BiGaSeO6 (P312) | optB86b-vdW | hole effective mass (harmonic mean over directions): 0.598 m_0
Ba₂GaTaO₆ (Fm3̄m) | PBEsol (remark: doubtful) | hole effective mass (harmonic mean over directions): 1.258 m_0
ordered Hg₀.₂₅Cd₀.₇₅Se₀.₅Te₀.₅ (Cmm2) | TASK | hole effective mass (harmonic mean over directions): 0.247 m_0
Cd₃SbBr₃ (Pm) | r2SCAN+D3(BJ) | hole effective mass (harmonic mean over directions): 0.252 m_0
beta-beryllia | LDA | hole effective mass (harmonic mean over directions): 1.201 m_0
Cd6Hg2Se5Te3 (P3m1) | MGGAC | hole effective mass (harmonic mean over directions): 0.327 m_0
Ca2CdPSb (Cmc21), -0.5% uniaxial strain along [100] | PBEsol | hole effective mass (harmonic mean over directions): 0.417 m_0 | strain energy per atom: 0.194 meV atom⁻¹ | uniaxial stress (tension positive): -0.422 GPa
CaMg₂ZnBi₂N₆ (P1) | r2SCAN+D3(BJ)-ATM (remark: doubtful) | hole effective mass (harmonic mean over directions): 0.416 m_0
Zn₅HgSe₃Te₃ (P3m1), under 1.5 GPa | PBEsol | hole effective mass (harmonic mean over directions): 0.159 m_0 | median energy of optical transitions: 4.368 eV
ilmenite-type ZnSiO3 (R-3), +2% biaxial strain in the (10-10) plane, other dimensions held | SG4 (remark: doubtful) | hole effective mass (harmonic mean over directions): 1.952 m_0
n-butane (C₄H₁₀), under 1 GPa | HISS (remark: doubtful) | hole effective mass (harmonic mean over directions): 3.330 m_0
cadmium diarsenate (Cd₂As₂O₇) (P1̄) | rSCAN | hole effective mass (harmonic mean over directions): 1.701 m_0 | median energy of optical transitions: 9.681 eV
gold(III) phosphate (AuPO₄) (I4̄) | HLE16 (remark: doubtful) | hole effective mass (harmonic mean over directions): 3.416 m_0
Zn4SeSTe2 (I-4) | HSE06 | hole effective mass (harmonic mean over directions): 0.343 m_0 | ΔH_mix relative to Zn₂SeTe (I4̄2d) and Zn₂STe (I4̄2d): 1.218 meV atom⁻¹
TlF (Fm-3m) | SCAN | hole effective mass (harmonic mean over directions): 0.491 m_0
BaGe₃Te₄ (Pm), under biaxial strain of +0.75% in the (100) plane | TASK | hole effective mass (harmonic mean over directions): 0.367 m_0
Ca₃PbF₈ (Pm3̄m) | optPBE-vdW | hole effective mass (harmonic mean over directions): 2.326 m_0 | GH: 32.77 GPa | Young's modulus (Voigt–Reuss–Hill average): 86.12 GPa | maximum phonon frequency at Γ (simulation cell): 383.4 cm⁻¹ | ΔH_mix relative to CaF₂ (Fm3̄m) and PbF₂ (Fm3̄m): 18.75 meV atom⁻¹ | polycrystalline Poisson's ratio ν (Hill average): 0.314
aluminium nitride (AlN), +2.25% shear, axes [112̄0] and [11̄00] | PBEsol | hole effective mass (harmonic mean over directions): 0.681 m_0 | strain energy per atom: 1.977 meV atom⁻¹ | τ_shear: 2.688 GPa
BaLa₂S₄ (Fd3̄m) | r2SCAN | hole effective mass (harmonic mean over directions): 1.047 m_0 | maximum phonon frequency at Γ (simulation cell): 285.9 cm⁻¹
NaAgS (F4̄3m) | PBEsol (remark: doubtful: the gap is so narrow that the bands may be inverted) | hole effective mass (harmonic mean over directions): 0.159 m_0
Be₃Zn₂S₅ (R3m) | r2SCAN | hole effective mass (harmonic mean over directions): 0.587 m_0
LaTaN₂O (Fmmm), uniaxial strain ε = +1.5% along [100] | PBEsol | hole effective mass (harmonic mean over directions): 0.299 m_0 | strain energy per atom: 2.938 meV atom⁻¹ | uniaxial stress (tension positive): 4.952 GPa
CsGeSbI₆ (P312) | TASK (remark: doubtful) | hole effective mass (harmonic mean over directions): 8.976 m_0
C5N4 (R3c), +6.75% shear strain between [1-100] and [11-20] | HSE06+D3 (remark: doubtful) | hole effective mass (harmonic mean over directions): 3.079 m_0